DFT results

trigonal Ba<sub>2</sub>SrMgTa<sub>2</sub>O<sub>9</sub> [P-3m1]; r2SCAN; unit-cell volume (15 atoms): 201.3 Å³; volume per atom: 13.42 Å³
MoSSe [P-6m2]; rev-vdW-DF2; unit-cell volume: 115.8 Å³; number of atoms in the cell: 6
tetragonal Sr<sub>2</sub>MgMn<sub>2</sub>As<sub>2</sub>O<sub>2</sub> [I4/mmm]; r2SCAN; unit cell volume (18 atoms): 318.4 Å³
rhombohedral Ba<sub>4</sub>N<sub>2</sub>HCl [R-3m]; r²SCAN+rVV10; conventional cell volume (hexagonal axes): 609.1 Å³; number of atoms in the cell: 24
orthorhombic Ga<sub>3</sub>PSb<sub>2</sub> [C222]; PBE; unit cell volume (24 atoms): 640.4 Å³
V2NiSi2 [P4/mbm]; PBEsol; cell volume (Z = 2): 123.2 Å³; volume per atom: 12.32 Å³
LiZnGa [P3m1]; PBEsol; volume of the unit cell (3 atoms): 46.17 Å³; volume per atom: 15.39 Å³
tetragonal SrPtSi<sub>3</sub> [I4mm]; mBEEF; cell volume V (Z = 2): 182.0 Å³; volume per atom: 18.20 Å³
monoclinic Ge<sub>2</sub>SiN<sub>4</sub> [Pm]; PBEsol; volume of the unit cell: 163.9 Å³; number of formula units Z: 2
monoclinic CdZrSi<sub>2</sub>O<sub>7</sub> [C2]; PBEsol; cell volume V (Z = 2): 271.8 Å³
SrAgO2 [C2/m]; TM; volume of the conventional unit cell (16 atoms): 246.1 Å³
HgAl5 [P-6m2]; PET-OMAD-S (machine-learned potential); unit cell volume: 105.2 Å³; number of atoms in the cell: 6; volume per atom: 17.53 Å³
monoclinic Am<sub>6</sub>Mg<sub>7</sub>H<sub>26</sub> [C2/m]; r2SCAN; unit cell volume: 865.0 Å³; number of atoms in the cell: 78
cubic Be<sub>27</sub>S<sub>26</sub> [F-43m]; r2SCAN; unit cell volume (212 atoms): 3072 Å³
orthorhombic Co<sub>5</sub>Al<sub>3</sub> [Cmmm]; r2SCAN; unit cell volume (Z = 2): 182.7 Å³
NaLiS [F-43m]; PBE; unit cell volume (Z = 4): 239.4 Å³